Computed values

At the r2SCAN with HSE06 band edges level, substitutional P on the Cr site (P_Cr) in magnesium chromate (No. 63) (in equilibrium with the host's decomposition products) (remark: further charges may be stable) shows a formation energy ΔE_f with the Fermi level at the center of the bandgap of 1.63 eV.

At the r2SCAN+U level, Sr(VO)₂(PO₄)₂ (No. 43) (calculated at 600 K) shows a median mean free path of heat carriers of 12 nm, a median heat-carrier speed of 3.6 km/s and a κ-weighted median phonon relaxation time of 3.6 ps.

At the r²SCAN level, Zr2FeCoIr2Al2 (P-4m2) shows a resistivity–mean free path product along the worst axis of 44.2 ×10⁻¹⁶ Ω m².

According to r2SCAN + SOC, holes in Rb2Au3Tl (Pmma) (remark: The undoped crystal's own electrons and holes change the coefficient by 10 μV/K or more up to 10²⁰ per cm³ at 300 K, up to 10²⁰ at 600 K and up to 10²¹ at 900 K, and the second set's often at heavier doping and lower temperature too. Those values, of which some even have their sign reversed, hang on the overlap, and on giving electrons and holes the same relaxation time. r2SCAN can close a real gap. HSE06 gives these bands no gap) has a maximum PF/τ at 300 K of 0.60 ×10¹⁰ W/(m K² s), a maximum PF/τ at 600 K of 1.7 ×10¹⁰ W/(m K² s) and a maximum PF/τ at 900 K of 3.0 ×10¹⁰ W/(m K² s).

At the r2SCAN+rVV10 level, Cs₃CdCl₅ (No. 140) shows a constant-volume specific heat capacity at 298 K of 0.316 J/g·K.

At the r2SCAN+U+rVV10 level, Li₂MnI₄ (No. 121) shows a total magnetic moment per atom of 0.00 Bohr magnetons per atom.

At the HSE level, Ti₃Sn₇O₂₀ (100) (No. 65) (terminated by 5 O over Ti₃Sn₇O₁₀, from the bulk band edges) shows a valence band maximum below the vacuum level of 8.85 eV.

At the r2SCAN+rVV10 level, Sr5P4 (Cmce) (at 300 K) shows a lattice thermal conductivity along the a axis within a single 100 nm grain of 1.4 W m⁻¹ K⁻¹, an intragranular κ_lat along the b axis (grain size 100 nm) of 1.4 W m⁻¹ K⁻¹ and a lattice thermal conductivity κ_L of an individual 100 nm crystallite along the c axis of 1.7 W m⁻¹ K⁻¹.

At the GGA-PBEsol level, Ga₂AlN₃ (No. 119) shows a softest optical mode frequency at q = 0 (negative if unstable) of 173.6 cm⁻¹, an average lattice thermal conductivity at 300 K of 115.2 W m⁻¹ K⁻¹, a phonon thermal conductivity perpendicular to the c-axis at 300 K of 131.7 W m⁻¹ K⁻¹ and an average lattice thermal conductivity of the isotopically pure crystal at 300 K of 125.9 W m⁻¹ K⁻¹.

According to r2SCAN+rVV10, La₆NiBi₂ (No. 189) has a La 5d orbital occupancy per atom of 2.3, an E_F-referenced center of mass of the occupied La 5d partial DOS of -1.52 eV, a La 4f orbital occupancy per atom of 0.1, an E_F-referenced center of mass of the occupied La 4f partial DOS of -1.22 eV, a Ni 3d orbital occupancy per atom of 8.8 and an E_F-referenced center of mass of the occupied Ni 3d partial DOS of -1.93 eV.

According to GGA-PBEsol, Ge4SnSe3Te2 (R3m) has a volume of 24.4 Å^3/atom.

Measurements on AgO (P21/c) find a formation enthalpy of -24.3 kJ/mol for Ag2O2 (single crystal, 298 K). At the r2SCAN+U level, silver(I,III) oxide (No. 14) shows a formation energy from the elements of -0.23 eV atom⁻¹.

In the lab, LaAlO3 (R-3c) shows a band gap of 5.6 eV (perovskite). At the HSE level, rhombohedral LaAlO3 (R-3c) shows a computed energy gap of 5.48 eV.

At the r2SCAN+rVV10 level, Fm-3m TiN(100) on I4/mmm Ba4As2O(001) shows a minimum interfacial distance of 2.61 Å and a dipole-induced potential shift at the interface of 0.83 eV.

At the r²SCAN level, Mg2Ga5Al2 (P-1) shows a computed energy gap of 0.00 eV.

At the r2SCAN+rVV10 level, tetragonal trithallium lead pentabromide shows a nearest-neighbour bond length d(Pb–Br) of 2.92 Å and a nearest-neighbour bond length d(Tl–Br) of 3.15 Å.

At the HSE level, substitutional Sn on the Ga site next to a H interstitial defect (Sn_Ga–Hᵢ) in beta-gallium(III) oxide (No. 12) shows an E_bind (> 0 is attractive) for Fermi level at the host's own trapped hole's level of -0.40 eV, an E_bind (> 0 is attractive) for E_F = E_v + E_g/2 of -0.40 eV, an E_bind (> 0 is attractive) for n-type limit, E_F = E_c of 0.05 eV and an E_bind (> 0 is attractive) for neutral pair from neutral constituents of 0.05 eV.

According to r2SCAN+rVV10, Ba₂HfTe₂S₂ (No. 139) (calculated at 600 K) has a size of cubic forces relative to harmonic forces in per cent for classical thermal motion of 25, a percentage of the inverse lifetime of heat-carrying phonons due to four-phonon collisions of 17 and a 100 × κ_C/(κ_P + κ_C) of 12.

According to r²SCAN, Ba₂Zn₃AlGe₄ (No. 115) has a formation energy from the elements of -0.44 eV atom⁻¹.

According to r2SCAN+rVV10 with HSE06 band edges, a film of Ag(100) [Fm3̄m] on SrTiO₃(100) [Pm3̄m] (remark: this method failed a lab check: a barrier's change between two metals on one substrate) has an n-type Schottky barrier height of 0.20 eV and a p-type Schottky barrier height of 3.13 eV.

At the r2SCAN+rVV10 level, C₆H₁₀Cl₆O₂ (No. 14) shows a K_0 of 11 GPa.

According to r²SCAN, the (10-14) surface of TmFe2O4 (R-3m) (ending in O over FeO) has a specific surface energy of 1.13 J/m².

According to r2SCAN+rVV10 with HSE06 band edges, a Te antisite on the Se site (Te_Se) in AgCuGa₂Te₂Se₂ (No. 5) (at the defect's most favorable μ limit) has a formation energy ΔE_f with the Fermi level at the center of the bandgap of -0.07 eV.

At the r²SCAN level, Ag₅GeO₄ (011) (No. 14) shows a specific surface energy of 0.67 J/m².

At the r²SCAN level, Zr₂As₂SeS (No. 44) shows an elastic tensor component C11 of 166 GPa, an elastic tensor component C12 of 37.9 GPa, an elastic tensor component C13 of 64.4 GPa, an elastic tensor component C22 of 281 GPa, an elastic tensor component C23 of 53.0 GPa and an elastic tensor component C33 of 179 GPa.

At the r2SCAN+rVV10 level, a-Si₀.₇₂La₀.₂₈OxNy (N/(N+O) = 0.69) (remark: a learned potential made the glass) shows a Cahill–Pohl κ_min at 300 K of 1.1 W m⁻¹ K⁻¹, a Cahill minimum lattice thermal conductivity κ_min at high temperature of 1.4 W m⁻¹ K⁻¹, a speed of sound (longitudinal) of 6.52 km/s and a transverse sound velocity of 3.56 km/s.

At the r²SCAN level, Rb₄NaMg₃F₁₂ (No. 229) shows a T_Curie of 36 K, a mean-field ordering temperature of 50 K, a paramagnetic Curie–Weiss temperature of 46 K and a magnon energy bandwidth of 529 meV.

At the r²SCAN level, TlSr₂NdCu₂O₇ (No. 25) shows a splitting between the top valence band and the next same-spin band of 0.00 eV.

According to r2SCAN+rVV10, KMgBi (No. 129) (calculated at 300 K) has a size of cubic forces relative to harmonic forces in per cent for classical thermal motion of 21, a percentage of the inverse lifetime of heat-carrying phonons due to four-phonon collisions of 9 and a 100 × κ_C/(κ_P + κ_C) of 1.

At the r2SCAN+U level, layered LCO (No. 166) shows a mean Bader effective charge Q_B of Li of 0.90 e, a mean Bader effective charge Q_B of Co of 1.48 e and a mean Bader effective charge Q_B of O of -1.19 e.

According to r²SCAN, Ba₄CuAu₃ (No. 25) has a nearest-neighbour bond length d(Cu–Au) of 2.79 Å, a nearest-neighbour Au–Au distance of 3.08 Å, a nearest-neighbour bond length d(Ba–Cu) of 3.28 Å and a nearest-neighbour bond length d(Ba–Au) of 3.33 Å.

At the r2SCAN+U level, MnPdTeO₆ (No. 163) shows an elastic tensor component C11 of 291 GPa, an elastic tensor component C12 of 125 GPa, an elastic tensor component C13 of 76.1 GPa, an elastic tensor component C33 of 139 GPa, an elastic tensor component C44 of 49.9 GPa and an elastic tensor component C15 of -6.8 GPa.